Within r2SCAN meta-GGA, AuBe4Cd3Sn8P16 (I-4) is found to have a cell volume V (64 atoms) of 1426 Å³.
Zn$_5$S$_3$F$_4$ (P$\bar{4}$m2) was studied in r²SCAN+rVV10, where its cell volume V equals 194.0 Å³, its number of atoms in the cell equals 12 and its volume per atom equals 16.17 Å³.
fluorite cadmium fluoride (Fm$\bar{3}$m) was studied in PET-OMat-S (machine-learned potential), where its cell volume V (12 atoms) equals 165.6 Å³.
Within PET-OMat-S (machine-learned potential), Hf2TaMoNb2 (Imma) is found to have a cell volume V of 459.0 Å³ and a number of formula units Z of 4.
MnCrTeO$_6$ (P2$_1$2$_1$2) was studied in r²SCAN+U+rVV10, where its cell volume V equals 229.0 Å³ and its number of atoms in the cell equals 18.
intermetallic VCo$_3$ (I4/mmm) was studied in DFT (PBEsol), where its cell volume V (Z = 2) equals 84.57 Å³.
intermetallic AuCu$_4$Mg$_3$Zn (Fmm2) was studied in PET-MAD-S 1.6 (machine-learned potential), where its cell volume V (36 atoms) equals 530.9 Å³ and its volume per atom equals 14.75 Å³.
Hf$_2$Sn$_3$Te$_{10}$ (hafnium tin telluride) (C2/m) was studied in rev-vdW-DF2, where its cell volume V (30 atoms) equals 939.3 Å³.